With PBEsol, we obtain for Ba2OTe (P4/nmm) a conventional cell volume (Z = 2) of 247.6 Å³.

Calculations on monoclinic TiS2 (P2_1/c) with SCAN+rVV10 yield a conventional cell volume of 212.4 Å³ and a number of atoms in the cell of 12.

Calculations on Ni5PdZn6 (Cmmm) with r²SCAN yield a conventional cell volume of 287.8 Å³ and a number of formula units Z of 2.

Calculations on orthorhombic MgRb6Ge8 (Fmm2) with HSE06 yield a conventional cell volume of 6280 Å³, a number of formula units Z of 12 and a volume per atom of 34.89 Å³.

Calculations on monoclinic KSb5S8 (Pc) with vdW-DF2 yield a conventional cell volume of 1682 Å³, a number of atoms in the cell of 56 and a volume per atom of 30.04 Å³.

Calculations on rhombohedral CsIF6 (R-3m) with r²SCAN yield a conventional cell volume (hexagonal axes, 24 atoms) of 476.9 Å³ and a volume per atom of 19.87 Å³.

Calculations on RuSiO6 (P-1) with r²SCAN+rVV10 yield a conventional cell volume of 829.4 Å³ and a number of formula units Z of 8.

With PBEsol, we obtain for RuCuTi2 (Fm-3m) a conventional cell volume (Z = 4) of 224.9 Å³.

With r²SCAN, we obtain for monoclinic Zr12CdCa7O32 (Cm) a conventional cell volume (Z = 2) of 1484 Å³.

Calculations on L12 ZrRh3 (Pm-3m) with r²SCAN yield a conventional cell volume of 60.72 Å³ and a number of formula units Z of 1.

With PET-OMat-S (machine-learned potential), we obtain for orthorhombic PdNi4Fe3 (Cmmm) a conventional cell volume (Z = 2) of 188.1 Å³.

Calculations on orthorhombic P2CO5 (Imm2) with PBE+D3(BJ) yield a conventional cell volume (16 atoms) of 187.6 Å³ and a volume per atom of 11.72 Å³.